Calculated properties

With r2SCAN, we obtain for a (100)-oriented surface of VPd (Pnma) (4.6 Å slab) a surface energy per unit area of 1.7 J/m2.
With r2SCAN, we obtain for LaNi2Zn (R-3m) an EFG Vzz (La) of -7.59 ×10²¹ V/m², a quadrupole asymmetry parameter for lanthanum of 0.00, a magnitude of CQ(La) of 37.8 MHz, a highest NQR transition frequency for La of 8.10 MHz, an EFG Vzz (Ni) of 5.80 ×10²¹ V/m² and a quadrupole asymmetry parameter for nickel of 0.00.
Calculations on ordered ZnSnSb0.5P1.5 (C2) with r²SCAN+rVV10 yield a computed bandgap of 0.7 eV.
Calculations on Pt2FeAl (Pmmn) with r2SCAN yield an ε″ (interband, 3 eV) of 14 and an ε″ (interband, 5 eV) of 7.8.
With r2SCAN, we obtain for Co3H (P63/mmc) a net magnetization of 1.3 Bohr magnetons per atom.
Calculations on ScRu4ZnGa2 (P4/mmm) with r2SCAN (remark: metallic, and in good metals electrons carry most of the heat) yield a Pugh's ratio B/G of 2.27, a longitudinal wave velocity of 5.65 km s⁻¹, a transverse acoustic velocity of 2.98 km s⁻¹, a mean sound velocity vm of 3.33 km s⁻¹, a θD of 410 K and a κL,min of 1.1 W m⁻¹ K⁻¹.
Calculations on NiCu4Sn (Pmmn) with r2SCAN yield a L* of 83, an a* value of 0.00, a CIELAB yellow-blue coordinate b* of 4 and a colour coordinate C* (CIELAB) of 4.
With r²SCAN+rVV10 with HSE06 band edges, we obtain for Zn vacancy in MgZnSe2 (P3m1) (in the growth that favours it most) a formation energy with the Fermi level at midgap of 1.52 eV.
With HSE06, we obtain for BaSr2Bi2 (P-3m1) a high-frequency dielectric constant of 7.87, a refractive index n of 2.81, a double refraction of 0.118, a below-gap reflectance of 0.225 and a high-frequency polarizability α∞ of 36.4 Å³ per formula unit.
With r2SCAN, we obtain for Ti2InSi (P4/mmm) a theoretical density of 5.953 g/cm3, a nearest-neighbor distance averaged over all atoms of 2.729 Å, a cell length a of 2.884 Å, a c of 8.003 Å and an avg. NN distance at the Si site (12 neighbors) of 2.746 Å.
With PET-OMat-S (machine-learned potential), we obtain for Ti2Ru3Sn (P-3m1) a frequency of the lowest Γ-point optical mode (negative values denote imaginary frequencies) of 158.6 cm⁻¹.
Calculations on K6OBr2Cl2 (C2/m) with HSE06 yield a computed direct band gap of 2.81 eV and a computed band-gap energy (incl. SOC) of 2.81 eV.
With r²SCAN with spin–orbit coupling, we obtain for CsAg3S2 (C2/m) (remark: The undoped crystal's own electrons and holes change the coefficient by 10 μV/K or more up to 10¹⁸ per cm³ at 600 K and up to 10¹⁹ at 900 K, and the second set's often at heavier doping and lower temperature too. Those values, of which some even have their sign reversed, hang on the gap, and on giving electrons and holes the same relaxation time. r2SCAN usually makes a gap too narrow. HSE06 gives these bands a gap of 1.31 eV) an intrinsic thermopower along the most conductive direction at 600 K of -3 μV K⁻¹, an intrinsic thermopower along the most conductive direction at 900 K of 10 μV K⁻¹, an intrinsic S at T = 600 K along the principal axis with the second-largest σ of -596 μV K⁻¹, an intrinsic S at T = 900 K along the principal axis with the second-largest σ of -391 μV K⁻¹, an intrinsic Seebeck coefficient along the least conductive principal axis at 600 K of -610 μV K⁻¹ and an intrinsic Seebeck coefficient along the least conductive principal axis at 900 K of -433 μV K⁻¹.
With r2SCAN, we obtain for a (10-2)-oriented surface of YSbSi2As8Te6 (P-1) a surface energy per unit area of 0.4 J/m2.
With r2SCAN, we obtain for Zr8C3ON4 (R-3m) a wavelength of the reflectance dip of 430 nm and a minimum reflectance of the dip of 17 %.
Calculations on SrSbAsO6 (P-31m) with LDA yield a relative energy vs. P312 ordering of 24.14 meV/atom.
With r2SCAN, we obtain for YScPtGa (Amm2) a 4d orbital population per Y atom (occupied states) of 2.1, an occupied Y 4d band centre relative to EF of -2.23 eV, a 3d orbital population per Sc atom (occupied states) of 1.7, an occupied Sc 3d band centre relative to EF of -1.89 eV, a 5d orbital population per Pt atom (occupied states) of 9.0 and an occupied Pt 5d band centre relative to EF of -3.50 eV.
With r²SCAN+rVV10 with HSE06 band edges, we obtain for cubic NaBr(100)/β-NaN3(01-12) a ΔEv (NaBr relative to NaN3) of -0.455 eV and a ΔEc (NaBr relative to NaN3) of -0.352 eV.
Calculations on the hydrogen interstitial (H_i) in sulvanite-type Cu3TaS4 (P-43m) (in the growth limit that most favours this defect) with r²SCAN with HSE06 band edges yield a formation energy with the Fermi level at midgap of 2.19 eV.
With r2SCAN, we obtain for SrGaAl3 (I4mm) (remark: metallic, and in good metals electrons carry most of the heat) a Pugh's ratio B/G of 1.57, a longitudinal wave velocity of 5.46 km s⁻¹, a transverse acoustic velocity of 3.20 km s⁻¹, a mean sound velocity vm of 3.55 km s⁻¹, a θD of 380 K and a κL,min of 0.85 W m⁻¹ K⁻¹.
With HSE06 with spin–orbit coupling, we obtain for holes in TlP5 (Pmc21) a Seebeck coefficient S at T = 600 K and doping concentration 1e+18 cm⁻³ of 701 μV K⁻¹, a Seebeck coefficient S at T = 600 K and doping concentration 1e+19 cm⁻³ of 503 μV K⁻¹, a Seebeck coefficient S at T = 600 K and doping concentration 1e+20 cm⁻³ of 309 μV K⁻¹ and a Seebeck coefficient S at T = 600 K and doping concentration 1e+21 cm⁻³ of 137 μV K⁻¹.
With r2SCAN, we obtain for Nb2CrFe (Fm-3m) a bulk modulus K of 198 GPa.
With r2SCAN, we obtain for AgGa5S8 (P-42m) (remark: signs depend on the cell's orientation) an electronic term of the EO tensor element r41 of 1.65 pm/V and an electronic term of the EO tensor element r63 of 1.65 pm/V.
Calculations on HfTa4Mo (P-1) with PET-MAD-S 1.6 (machine-learned potential) yield a maximum phonon frequency at Γ (simulation cell) of 198.7 cm⁻¹.
Calculations on CuMgInTe3 (Cm) with HSE06 with spin–orbit coupling yield an intrinsic thermopower along the most conductive direction at 600 K of -425 μV K⁻¹, an intrinsic thermopower along the most conductive direction at 900 K of -290 μV K⁻¹, an intrinsic S at T = 600 K along the principal axis with the second-largest σ of -635 μV K⁻¹, an intrinsic S at T = 900 K along the principal axis with the second-largest σ of -368 μV K⁻¹, an intrinsic Seebeck coefficient along the least conductive principal axis at 600 K of -806 μV K⁻¹ and an intrinsic Seebeck coefficient along the least conductive principal axis at 900 K of -474 μV K⁻¹.
With r2SCAN, we obtain for Y3NS3 (Pnma) a nearest-neighbour Y–N distance of 2.17 Å and a nearest-neighbour Y–S distance of 2.72 Å.
With r2SCAN, we obtain for LaMgZn2Si2 (P-3m1) a PDOS(EF) of lanthanum 5d orbitals per eV per atom of La of 0.57, a PDOS(EF) of lanthanum 4f orbitals per eV per atom of La of 0.10, a PDOS(EF) of zinc 3d orbitals per eV per atom of Zn of 0.012 and a PDOS(EF) of silicon 3p orbitals per eV per atom of Si of 0.21.
Calculations on Li3Tl2Br5 (C2/m) (biaxially strained by +0.5% in the (001) plane) with optB88-vdW yield a volume per atom of 28 A^3/atom.
Calculations on amorphous Bi2O3-Nb2O5 (molar ratio 58:42) with r²SCAN+rVV10 (remark: a learned potential made the glass) yield a mass per unit volume of 6.89 g/cm3.
With HSE06, we obtain for a (10-11)-oriented surface of PtCu6 (R-3m) (6.9 Å slab) an electronic DOS in a window of about ±0.2 eV centered on the Fermi energy of 0.241 states/eV per atom.
Calculations on FrAuBr3 (I4/mmm) with r²SCAN+rVV10 yield an E above hull of 0.0 meV/atom, a theoretical density of 6.49 g/cm3 and a SOC-corrected formation energy of -1.004 eV/atom.
With r²SCAN+rVV10, we obtain for alpha-UO3 (P-3m1) a bulk modulus K of 192 GPa.